DFT results

According to derived from G0W0 from HSE06, ordered Cd0.75Zn0.25Te [P-43m, No. 215] has a ΔEg (G₀W₀ − HSE06) of 0.38 eV.